Simulation summary

| crystal | symmetry | functional | remark | lowest photon energy with direct absorption coefficient α<sub>dir</sub> ≥ 1 μm⁻¹ [eV] | calculated onset–gap separation (E<sub>onset</sub> − E<sub>gap</sub>) [eV] | lowest photon energy with direct absorption coefficient α<sub>dir</sub> ≥ 10 μm⁻¹ [eV] | direct absorption coefficient at 589 nm [per μm] | η<sub>max</sub> of an ideal 0.5 μm thick solar cell (direct transitions only) [%] |
|---|---|---|---|---|---|---|---|---|
| Ba2La2Si4O13 | P-1 | r²SCAN shifted to the HSE06 gap | - | 7.02 | 0.12 | 7.28 | 0.00 | 0.0 |
| Ta<sub>4</sub>Mn<sub>11</sub>O<sub>21</sub> | P-3c1 | r²SCAN+U shifted to the HSE06 gap | - | 4.17 | 0.39 | 4.55 | 0.00 | 0.0 |
| Mo<sub>2</sub>Ca<sub>2</sub>Sr<sub>3</sub>BaO<sub>12</sub> | R3m | r²SCAN shifted to the HSE06 gap | - | 3.70 | 0.27 | 4.06 | 0.00 | 0.6 |
| Al<sub>2</sub>La<sub>4</sub>O<sub>9</sub> | P2<sub>1</sub>/c | r²SCAN shifted to the HSE06 gap | - | 6.11 | 0.26 | 6.44 | 0.00 | 0.0 |
| C<sub>22</sub>H<sub>22</sub>MnN<sub>8</sub>O<sub>6</sub>S<sub>2</sub> | P-1 | r²SCAN+rVV10 shifted to the HSE06 gap | - | 3.60 | 0.84 | 4.83 | 0.00 | 0.7 |
| MgLaCsI<sub>6</sub> | P312 | r²SCAN shifted to the HSE06 gap with spin–orbit coupling | - | 3.94 | 0.09 | 4.27 | 0.00 | 0.1 |
| Rb<sub>3</sub>CsS<sub>2</sub> | P-4m2 | r²SCAN+rVV10 shifted to the HSE06 gap | - | 3.42 | 0.58 | 3.91 | 0.00 | 1.3 |
| Al<sub>5</sub>Na<sub>17</sub>O<sub>16</sub> | Cm | r²SCAN shifted to the HSE06 gap | - | 4.49 | 0.37 | 5.30 | 0.00 | 0.0 |
| U<sub>2</sub>O<sub>3</sub>Br<sub>4</sub> | C2/m | r²SCAN+rVV10 shifted to the HSE06 gap | - | 3.56 | 0.78 | 4.06 | 0.00 | 1.8 |
| Li2CePrO2Te2 | P4mm | r²SCAN shifted to the HSE06 gap | 4f levels left out | 2.92 | 0.21 | 5.20 | 0.00 | 3.3 |
| BeFrCl<sub>3</sub> | C2/m | r²SCAN+rVV10 shifted to the HSE06 gap | - | 7.16 | 0.20 | 7.75 | 0.00 | 0.0 |
| TbO(OH) | P21/m | r²SCAN shifted to the HSE06 gap | 4f levels left out | 6.15 | 0.54 | 6.51 | 0.00 | 0.0 |